We ran r2SCAN with HSE06 band edges on the a-ZrO₂–HfY interface (remark: a learned potential made the glass; doubtful) and found that its hole barrier is 4.269 eV. We ran r2SCAN with HSE06 band edges on Na on Sr's site in beta-SrCN2 (R-3m) (in the growth that favours it most) (remark: further charges may be stable) and found that its formation energy with Fermi level in mid gap is 1.32 eV. When Heusler FeRu₂Si is calculated with r²SCAN, the density is 9.38 g/cm³, the energy above competing phases is -75 meV/atom, the cohesive energy is 5.94 eV/atom and the states at Fermi level is 0.51 per eV per atom. When S₃Tm₂ (P6̄2m, #189) is calculated with r²SCAN, the formation energy is -2.24 eV per atom. When NiAu₂(NH₃)₂(CN)₄ (C2/c, #15) is calculated with HSE06, the calculated band gap is 2.20 eV. When CoLa₂Sb₄ (P4̄m2, #115) is calculated with r2SCAN+rVV10, the nearest neighbours (Co–Sb) is 2.53 Å, the nearest neighbours (Sb–Sb) is 3.13 Å and the nearest neighbours (La–Co) is 3.22 Å. We ran r²SCAN on FeNi₂W (I4/mmm, #139) and found that its sizes of spin moments (with spin-orbit coupling, W) is 0.36 μB, its sizes of spin moments (with spin-orbit coupling, Fe) is 2.52 μB and its net spin moment (with spin-orbit coupling) is 1.76 μB per formula unit. When O₉Sr₃Ti₂Zr (P3̄m1, #164) is calculated with CAM-B3LYP, the lowest optical phonon at the zone centre (negative if imaginary) is -51.93 cm⁻¹. When Ba₂O₄Sb (I4/mmm, #139) is calculated with r²SCAN, the bulk modulus is 105 GPa. We ran r²SCAN on ErCuAl (P-62m) and found that its states at the Fermi level is 0.58 per eV per atom. We ran r2SCAN+rVV10 on Ag2Zn3SiAs4 (I41/a) and found that its density is 5.60 g/cm³ and its cohesive energy is 2.83 eV/atom. We ran r2SCAN+D3(BJ) on O₂S₂Sb₄SeTe (Cm, #8) and found that its volume is 23.9 Å³ per atom. We ran r²SCAN on Au₂Ge₂Sr (I4/mmm, #139) and found that its states at the Fermi level is 0.30 per eV per atom. When In₉Mg₃Sr (C2/m, #12) is calculated with r²SCAN, the resistivity times mean free path along worst axis is 15.2 ×10⁻¹⁶ Ω m². When MnCl2F (C2/m) is calculated with r2SCAN+U, the volume is 20.5 Å³ per atom. When AlRuSc₄ (F4̄3m, #216) is calculated with r²SCAN, the states at the Fermi level per eV per atom of its element (Sc 3d) is 0.95, the states at the Fermi level per eV per atom of its element (Ru 4d) is 0.35 and the states at the Fermi level per eV per atom of its element (Al 3p) is 0.41. We ran r²SCAN on ZnC₄H₄S₄ (C2, #5) and found that its lowest optical phonon at the zone centre (negative if imaginary) is 63.96 cm⁻¹, its mean electronic relative permittivity is 3.527 and its long-wavelength refractive index (mean over directions) is 1.878. We ran r2SCAN+rVV10 on Cl₆IP (P4̄2₁m, #113) and found that its distance to the next valence band is 0.00 eV. We ran r²SCAN on Ga₅Mg₂ (I4/mmm, #139) and found that its bulk modulus is 63 GPa. When Ba₄O₁₂PaRu₃ (Cm, #8) is calculated with r²SCAN, the energy above hull is 0.0 meV/atom, the cohesive energy is 5.88 eV/atom, the density is 7.21 g/cm³ and the formation energy with spin-orbit coupling is -2.514 eV/atom. When Ba₂C₆MgN₆O₆ (R3̄, #148) is calculated with r²SCAN, the highest polar longitudinal frequency is 1589 cm-1. We ran r2SCAN + SOC on holes in CaZrN2 (R-3m) (remark: The undoped crystal's own electrons and holes change the coefficient by 10 μV/K or more up to 10¹⁸ per cm³ at 900 K, and the second set's often at heavier doping and lower temperature too. Those values hang on the gap, and on giving electrons and holes the same relaxation time. r2SCAN usually makes a gap too narrow. HSE06 gives these bands a gap of 1.38 eV) and found that its Seebeck coefficient at 900 K (doping 1e+18 per cm³) is 221 μV/K, its Seebeck coefficient at 900 K (doping 1e+19 per cm³) is 436 μV/K, its Seebeck coefficient at 900 K (doping 1e+20 per cm³) is 256 μV/K and its Seebeck coefficient at 900 K (doping 1e+21 per cm³) is 126 μV/K. When Ge on S's site in 2H-WS2 (P63/mmc) (in the growth that favours it most) is calculated with r2SCAN+rVV10 with HSE06 band edges, the formation energy with Fermi level at valence band top (charge 0) is 2.71 eV, the formation energy with Fermi level at valence band top (charge -1) is 2.75 eV and the formation energy with Fermi level at valence band top (charge -2) is 3.79 eV. When amorphous Si-Te (50 at.% Te, balance Si) is calculated with r2SCAN+rVV10 (remark: a learned potential made the glass), the harmonic heat capacity (500 K) is 0.307 J/(g K) and the harmonic heat capacity (600 K) is 0.311 J/(g K).